Calculated properties

At the HSE06 + SOC level, hole transport in La4TiO4Se4 (C2/m, No. 12) shows a Seebeck coefficient at 900 K (doping 1e+18 per cm³) of 725 μV/K, a Seebeck coefficient at 900 K (doping 1e+19 per cm³) of 543 μV/K, a Seebeck coefficient at 900 K (doping 1e+20 per cm³) of 345 μV/K and a Seebeck coefficient at 900 K (doping 1e+21 per cm³) of 151 μV/K. According to r2SCAN, Ba2Fe2OS2F2 (I4/mmm) (remark: without LO-TO splitting) has a top optical phonon of 402 cm-1.